Computed values

TiSiO4 (titanium orthosilicate) (C2, No. 5) | DFT (PBE) | unit-cell volume (Z = 4): 501.6 Å³
MoRu2Ir2Al4 (P3m1) | CHGNet 0.3.0 (machine-learned potential) | unit cell volume: 156.3 Å³ | number of atoms in the cell: 9 | volume per atom: 17.36 Å³
KNaTeBr6 (P312, No. 149) | r²SCAN+rVV10 | unit cell volume (9 atoms): 313.8 Å³
LiCa2C6S2 (R3m, No. 160) | DFT (PBEsol) | volume of the unit cell (hexagonal axes): 475.9 Å³ | number of formula units Z: 3 | volume per atom: 14.42 Å³
MgCdS2 (P1) | DFT (r2SCAN) | volume of the unit cell (8 atoms): 185.4 Å³ | volume per atom: 23.18 Å³
SrO2 (strontium peroxide) (C2/c, No. 15) | DFT (r2SCAN) | cell volume V: 175.4 Å³ | number of formula units Z: 4 | volume per atom: 14.62 Å³
Ca2Ga2O5 (Ima2) | DFT (PBEsol) | cell volume V: 432.8 Å³ | number of atoms in the cell: 36 | volume per atom: 12.02 Å³
Sc3InGaN5 (R3m) | DFT (PBEsol) | conventional cell volume (hexagonal axes): 332.2 Å³ | number of formula units Z: 3
HoNiIn2 (Cmcm) | DFT (r2SCAN) | conventional cell volume: 325.0 Å³ | number of formula units Z: 4
Ca2LaNbO6 (C2/m) | DFT (PBEsol) | unit-cell volume: 281.0 Å³ | number of atoms in the cell: 20
CoRhP (P4/nmm, No. 129) | DFT (r2SCAN) | cell volume (Z = 2): 75.42 Å³
Cs2CuNbSe4 (Fddd) | DFT (PBEsol) | volume of the conventional unit cell (64 atoms): 2076 Å³